DFT results

CuMg₂Sm (space group Cmcm) | r2SCAN | unit-cell volume: 352.5 Å³ | number of atoms in the cell: 16
MgBaPF (space group P4/nmm) | MS-PBEl | unit cell volume (Z = 2): 181.9 Å³ | volume per atom: 22.73 Å³
Ga₂GeSiO₇ (space group Cm) | LDA (remark: doubtful: it relaxed to a cell whose proportions differ from the given one's by over 8%) | volume of the unit cell (22 atoms): 231.6 Å³
Ag2SbF8 (space group C2/m) | r2SCAN+D3(BJ) | volume of the conventional unit cell: 311.4 Å³ | number of formula units Z: 2
CdRb₂O₂ (space group Pbcn) | r2SCAN | unit-cell volume (20 atoms): 423.6 Å³
CaF2 (space group Pnma) | rev-vdW-DF2 | volume of the conventional unit cell (Z = 4): 148.7 Å³
gallium oxide (Ga₂O₃) (space group C2/m) | HSE06 | unit cell volume: 831.2 Å³ | number of atoms in the cell: 80
CuAu-ordered Ga₂AsSb (space group P-4m2) | PET-OMat-S (machine-learned potential) | unit cell volume: 107.5 Å³ | number of formula units Z: 1